Task: estimate the HSE06 hybrid DFT result for a random substitutional alloy of La1.25Gd0.75CuO4 (space group I4/mmm).
Answer: calculated energy gap 2.3 eV